First-principles data

With r²SCAN, we obtain for V$_{2}$Se$_{3}$ (vanadium selenide) (space group R$\bar{3}$c) (remark: not the ground state; doubtful) a unit cell volume (hexagonal axes, 30 atoms) of 554.5 Å³.
Calculations on Eu4PdPt3 (space group Pm) with r²SCAN yield a unit cell volume (8 atoms) of 194.9 Å³.
Calculations on MnRhSi (manganese rhodium silicide) (space group Pnma) with PBE yield a unit cell volume (12 atoms) of 165.1 Å³.
Calculations on SnZn$_{4}$SSe$_{4}$ (space group R3m) with MACE-MPA-0 (machine-learned potential) yield a unit cell volume (hexagonal axes) of 753.1 Å³, a number of formula units Z of 3 and a volume per atom of 25.10 Å³.
With rev-vdW-DF2, we obtain for bismuth selenide (Bi$_{2}$Se$_{3}$) (space group P$\bar{3}$c1) a unit cell volume of 2134 Å³ and a number of formula units Z of 14.
With r2SCAN+U+rVV10, we obtain for Li2MnI5 (space group Cm) a unit cell volume of 546.2 Å³ and a number of formula units Z of 2.
With PBEsol, we obtain for BaPtAs (space group P213) a unit cell volume (Z = 4) of 303.2 Å³.
Calculations on copper aluminum disulfide (CuAlS$_{2}$) (space group P$\bar{4}$m2) with SCAN+rVV10 yield a unit cell volume of 72.09 Å³ and a number of formula units Z of 1.
With r2SCAN+rVV10, we obtain for TlGa4AsP4 (space group R3m) a unit cell volume (hexagonal axes, Z = 3) of 654.9 Å³.
Calculations on La$_{2}$RuAlO$_{6}$ (lanthanum ruthenium aluminum oxide) (space group P4/mmm) with PBE yield a unit cell volume of 118.5 Å³ and a number of formula units Z of 1.
With PBEsol, we obtain for RuW2C2N (space group Amm2) a unit cell volume of 120.1 Å³ and a number of atoms in the cell of 12.
With r²SCAN, we obtain for intermetallic Ba$_{3}$SrMg$_{8}$ (space group P3m1) a unit cell volume of 399.8 Å³ and a number of formula units Z of 1.
With PBEsol, we obtain for zinc blende gallium nitride a unit cell volume (8 atoms) of 90.91 Å³.
With r2SCAN0, we obtain for FrAlO$_{2}$ (francium aluminum oxide) (space group Fd$\bar{3}$m) a unit cell volume of 541.5 Å³, a number of formula units Z of 8 and a volume per atom of 16.92 Å³.
Calculations on cubic Laves phase LaIr$_{2}$ with r²SCAN yield a unit cell volume of 457.0 Å³, a number of atoms in the cell of 24 and a volume per atom of 19.04 Å³.
Calculations on Zn7GeO8 (space group Cm) with LDA yield a unit cell volume of 327.0 Å³, a number of formula units Z of 2 and a volume per atom of 10.22 Å³.
With r2SCAN+U, we obtain for LiCrVF6 (space group P312) a unit cell volume (Z = 1) of 100.9 Å³.
With MACE-MPA-0 (machine-learned potential), we obtain for zinc-blende CdTe (space group F-43m) a unit cell volume (8 atoms) of 294.6 Å³.
Calculations on Y6AlGaCN (space group F-43m) with MS-B86bl yield a unit cell volume of 901.3 Å³ and a number of atoms in the cell of 40.
Calculations on intermetallic Li$_{4}$Pd$_{2}$GaAl (space group P$\bar{6}$m2) with PET-OMat-S (machine-learned potential) yield a unit cell volume of 130.2 Å³ and a number of formula units Z of 1.
Calculations on intermetallic Fe$_{11}$Co$_{2}$Pt$_{3}$ (space group Pm$\bar{3}$m) with r²SCAN yield a unit cell volume (16 atoms) of 202.2 Å³.
With PBEsol, we obtain for CsSi (space group Cmcm) a unit cell volume of 291.1 Å³ and a number of formula units Z of 4.
Calculations on Mg$_{3}$Ga$_{2}$Ge$_{3}$ (magnesium gallium germanide) (space group Pnma) with r²SCAN yield a unit cell volume (Z = 4) of 620.5 Å³.
Calculations on CdIn$_{2}$SiO$_{6}$ (space group R$\bar{3}$) with HSE06 yield a unit cell volume (hexagonal axes) of 341.4 Å³, a number of atoms in the cell of 30 and a volume per atom of 11.38 Å³.